Simulation summary

When YbCl2 (Pnnm) is calculated with DFT-r2SCAN, the net magnetic moment is 0.00 μB/atom.
When orthorhombic copper silver sulfide (Cmcm) is calculated with DFT-r2SCAN, the net magnetic moment is 0.00 μB/atom.
When orthorhombic dimagnesium titanate (Pnma) is calculated with DFT-r2SCAN, the net magnetic moment is 0.00 μB/atom.
We ran DFT-r2SCAN on tetragonal OsReO6 (P4/mmm) (remark: the magnetic order is undecided) and found that its net magnetic moment is 0.00 μB/atom.